Calculated properties

According to PBEsol, trigonal Co$_9$FeMnPt [P3m1] has a unit-cell volume of 131.9 Å³ and a number of formula units Z of 1.

According to PBE, InBNP [P3m1] has a unit cell volume of 56.31 Å³ and a number of atoms in the cell of 4.

According to PBEsol, BaSrZnN2 [I4mm] has a cell volume of 203.0 Å³, a number of atoms in the cell of 10 and a volume per atom of 20.30 Å³.

According to PBEsol, La2Ru4ZnGe3 [P-4m2] has a unit cell volume (10 atoms) of 181.7 Å³.

At the r²SCAN level, monoclinic Cu$_2$La$_2$P$_3$ [C2/m] shows a unit-cell volume (Z = 4) of 569.5 Å³ and a volume per atom of 20.34 Å³.

At the r²SCAN level, triclinic Li$_4$NaNbO$_5$ [P$\bar{1}$] shows a cell volume V (22 atoms) of 224.0 Å³.

At the r²SCAN level, tetragonal AlAu$_2$Nb [P4/mmm] shows a unit cell volume of 66.68 Å³ and a number of formula units Z of 1.

At the PBEsol level, TaNbC2 [P4/mmm] shows a unit cell volume of 43.85 Å³ and a number of formula units Z of 1.

At the r²SCAN+rVV10 level, monoclinic Nb$_2$Ni$_7$ [C2/m] shows a volume of the unit cell (Z = 2) of 212.0 Å³.

At the HSE06 level, RbKBa2P2 [P-4m2] shows a cell volume (6 atoms) of 228.8 Å³.

At the rev-vdW-DF2 level, orthorhombic BCV$_2$ [Amm2] shows a unit cell volume of 69.03 Å³ and a number of formula units Z of 2.

According to LC-ωPBE, monoclinic AlBiGaP [Cc] has a unit-cell volume of 386.9 Å³ and a number of atoms in the cell of 16.